crystal & space group & functional & computed bandgap [eV] \\
\hline
AgTeO3 & P21/m, No. 11 & HSE06 & 2.7 \\
CuAlTeS & Cc, No. 9 & HSE06 & 2.5 \\